LaN2 [#139] / PBE / net magnetisation: 0.00 μB per formula unit
EuGa2Se4 [Fddd] / r²SCANh / net magnetisation: 0.00 μB per formula unit
Sr6Ru3O14 [P3] / r2SCAN / net magnetisation: 0.00 μB per formula unit
CrN2Zr [#164] / PBE (remark: not the ground state) / net magnetisation: 2.38 μB per formula unit
S2Se4Sn2V [#8] / HSEsol (remark: another spin order may be lower) / net magnetisation: 1.01 μB per formula unit
RuS6 [P21/c] / optB86b-vdW / net magnetisation: 0.00 μB per formula unit
YAsTe [Pnma] / r²SCAN+rVV10 / net magnetisation: 0.00 μB per formula unit
cubanite (CuFe2S3) [Pnma] / PBE (remark: in its own antiferromagnetic order) / net magnetisation: 0.00 μB per formula unit
Ba2MnMoO6 [#225] / HSE06 (remark: other calculations of this phase find no net moment) / net magnetisation: 5.00 μB per formula unit
Br2CdSSn [#63] / r²SCAN+rVV10 / net magnetisation: 0.00 μB per formula unit
Fe2Se4Sr [#87] / r2SCAN (remark: other calculations of this phase find no net moment) / net magnetisation: 6.00 μB per formula unit